Calculations on rhombohedral Al4C3 (space group R-3m) with hybrid DFT (HSE06) yield a net magnetisation of 0.00 μB per formula unit.

Calculations on Bi₂Ge₃O₉ (space group #176) with DFT (r2SCAN) yield a net magnetisation of 0.00 μB per formula unit.

Calculations on CuPdPtFe (space group #119) with vdW-DF2 yield a net moment per formula unit of 3.79 μB.

Calculations on NbHf₅Sc₂N₈ (space group #164) with DFT (r2SCAN) yield a net magnetic moment of 0.00 μB/formula unit.

With rev-vdW-DF2, we obtain for Sb₂S (space group #164) a total spin moment per formula unit of 0.00 μB.

Calculations on ScAgTl₂F₆ (space group #225) with r2SCAN+rVV10 yield a magnetic moment per formula unit of 0.00 μB.

With DFT (r2SCAN), we obtain for CoNaS₂O₈ (space group #58) a magnetic moment of 0.01 μB/formula unit.

With r2SCAN+U, we obtain for Ba3PdV4(PO4)8 (space group P1) (remark: the magnetic order is undecided) a total magnetic moment of 4.00 μB per formula unit.